Computed values

Compound, Space group, Case, Theory, Remark, Result, observed
Cd2O8STe, "P-4m2, tetragonal", at the lattice parameters of Mg2TeSO8, r2SCAN meta-GGA, doubtful, hole mass (harmonic mean over directions) 3.158 m_e, -
ordered Cs0.5Na0.5N2, "I4_1/amd, tetragonal", -, r2SCAN meta-GGA, -, colour CIELAB (L*) 66; colour CIELAB (a*) 21; colour CIELAB (b*) 90; colour CIELAB (C*) 93, -
Ag2AlZn, "Pmm2, orthorhombic", -, r2SCAN meta-GGA, -, states at the Fermi level 0.26 per eV per atom, -
Au5GeMg2, "Cmmm, orthorhombic", -, r2SCAN meta-GGA, -, mean Bader charge (Mg) 1.65 e; mean Bader charge (Au) -0.68 e; mean Bader charge (Ge) 0.11 e, -
AlAs2B2P, "Imm2, orthorhombic", under uniaxial strain of +2.4% in the [010] direction, PET-OMat-S (machine-learned potential), -, lowest optical phonon at the zone centre (negative if imaginary) 160.4 cm⁻¹; mean lattice thermal conductivity at 300 K 95.71 W/(m K); mean lattice thermal conductivity at 300 K with a single isotope of each element 96.74 W/(m K), -
InPPd5, "P4/mmm, tetragonal", -, G₀W₀@r2SCAN, -, lifetime of electrons at 2 eV by G0W0 12.1 fs; inelastic mean free path of electrons at 2 eV by G0W0 8.7 nm; inelastic mean free path of electrons at 5 eV by G0W0 2.2 nm; lifetime of holes at 2 eV by G0W0 14.1 fs; inelastic mean free path of holes at 2 eV by G0W0 2.73 nm, -
Ca5Zr3F22, P21212, -, r2SCAN meta-GGA, signs depend on the cell's orientation, electrons' part of the Pockels coefficient (r52) -0.01 pm/V; electrons' part of the Pockels coefficient (r63) -0.01 pm/V; electrons' part of the Pockels coefficient (r41) -0.01 pm/V, -
CdP4, "P2_1/c, monoclinic", -, r2SCAN with spin–orbit coupling, "The undoped crystal's own electrons and holes change the coefficient by 10 μV/K or more up to 10¹⁹ per cm³ at 900 K, and the second set's often at heavier doping and lower temperature too. Those values hang on the gap, and on giving electrons and holes the same relaxation time. r2SCAN usually makes a gap too narrow. HSE06 gives these bands a gap of 1.03 eV", "undoped conductivity over relaxation time (best conducting, 300 K) 1.4e-05 ×10¹⁸ per Ω m s; undoped conductivity over relaxation time (best conducting, 600 K) 0.017 ×10¹⁸ per Ω m s; undoped conductivity over relaxation time (best conducting, 900 K) 0.25 ×10¹⁸ per Ω m s; undoped conductivity over relaxation time (second, 300 K) 8.4e-06 ×10¹⁸ per Ω m s; undoped conductivity over relaxation time (second, 600 K) 0.0097 ×10¹⁸ per Ω m s; undoped conductivity over relaxation time (second, 900 K) 0.16 ×10¹⁸ per Ω m s", -
MgPdTiZn, "F-43m, cubic", -, r2SCAN meta-GGA, -, plasma frequency 3.51 eV; rms Fermi velocity 3.45 ×10⁵ m/s; resistivity times mean free path 15.8 ×10⁻¹⁶ Ω m², -
Ca2SiZn5, "Cmcm, orthorhombic", -, r2SCAN meta-GGA, -, volume 19 Å³ per atom, -
GaIrMgPd, "Pmmm, orthorhombic", -, r2SCAN meta-GGA, -, bulk modulus 170 GPa, -
O3PbTi, "C2/c, monoclinic", Pb vacancy defect (VPb), r2SCAN with HSE06 band edges, further charges may be stable, zero phonon line (electron capture at charge +2) 2.59 eV; relaxation energy (electron capture at charge +2) 2.08 eV, -
La6Mg23Ru, "Fm-3m, cubic", -, r2SCAN meta-GGA, "metallic, and in good metals electrons carry most of the heat", bulk over shear modulus 1.70; longitudinal sound speed 4.72 km/s; transverse sound speed 2.71 km/s; mean sound speed 3.01 km/s; Debye temperature 302 K; minimum lattice thermal conductivity 0.64 W/(m K), -
InGa4BAs6, P-4m2, "neutral As vacancy (next to 2 B and 2 Ga), 24-atom cell", r2SCAN+rVV10, -, computed gap between filled and empty levels 0.000 eV, -
H3KO8Se2, "P2_1/c, monoclinic", -, r2SCAN meta-GGA, -, "electrons per atom (filled shells, K 3p) 6.0; band centre from the valence band top (filled shells, K 3p) -10.11 eV; electrons per atom (filled shells, H 1s) 0.4; band centre from the valence band top (filled shells, H 1s) -7.06 eV; electrons per atom (filled shells, Se 4p) 1.5; band centre from the valence band top (filled shells, Se 4p) -5.26 eV", -
Mn4GaPb3, R3, on the lattice of Mn4GaGe3, r2SCAN meta-GGA, -, density of states within about 0.2 eV of the Fermi level 0.464 states/eV per atom; spin polarisation near the Fermi level -45.99 %; largest spin moment on one atom 2.727 μB, -
SrPtNi4, P-6m2, -, DFT (PBEsol), -, energy of formation -0.1 eV per atom, -
C11H11ClN2Sn, "P-1, triclinic", Mössbauer hyperfine parameters of 119Sn, r2SCAN+rVV10, -, isomer shift against CaSnO3 or SnO2 (Sn) 3.04 mm/s; quadrupole splitting (Sn) 2.48 mm/s; field gradient Vzz (Sn) -29.7 ×10²¹ V/m²; field gradient's asymmetry (Sn) 0.19, -
ordered Mg0.25Zn0.75S, "I-42m, tetragonal", at T = 600 K, r2SCAN meta-GGA, -, lattice thermal conductivity (a) 8.2 W/(m K); lattice thermal conductivity (b) 8.2 W/(m K); lattice thermal conductivity (c) 8.2 W/(m K), -
Ag2Cu3Ni, "P-3m1, trigonal", -, PET-OMat-S (machine-learned potential), -, lowest optical phonon at the zone centre (negative if imaginary) 45.23 cm⁻¹, -
tetragonal BFe3, "I-4, tetragonal", -, r2SCAN with spin–orbit coupling, -, spin magnetisation 2.15 T, "saturation magnetisation = 1.62 T (tetragonal, 298 K)"
F4Rh, "P2_1/c, monoclinic", -, r2SCAN+rVV10, -, elastic constant (C46) -24.1 GPa, -
Ta2Cr, I4/mmm, -, SevenNet-0 (machine-learned potential), doubtful: it relaxed to a cell whose proportions differ from the given one's by over 8%, bulk modulus 210 GPa, -
O2Sr, "I4/mmm, tetragonal", -, HSE06 hybrid DFT, -, computed band gap 4.7 eV, -